{"formula": "monoclinic CsAuSnS3", "sg": "C2/m, no. 12", "xc": "r²SCAN + SOC", "valence-band spin splitting Δ_v [meV]": 0.00, "coefficient α of the SOC-induced valence-band spin splitting [eV Å]": 0.00, "conduction-electron spin splitting [meV]": 0.00, "spin-splitting strength α in the conduction band [eV Å]": 0.00}
{"formula": "tetragonal GaZrSbO6", "sg": "P42nm, no. 102", "xc": "r²SCAN + SOC", "valence-band spin splitting Δ_v [meV]": 0.00, "conduction-electron spin splitting [meV]": 0.00}